DFT results

At the the study of a defect in DD-RSH-CAM (with r2SCAN's lattice and size correction) level, a N vacancy in Al2ZnSiN4 (space group Cm) shows a donor ionization energy of the anion vacancy relative to the conduction band edge from DD-RSH-CAM of 1.44 eV, an acceptor charge transition level (CTL) of the defect above E_V in DD-RSH-CAM of 4.95 eV and a distance of the deepest charge transition level from the closer band edge, calculated with DD-RSH-CAM of 1.45 eV.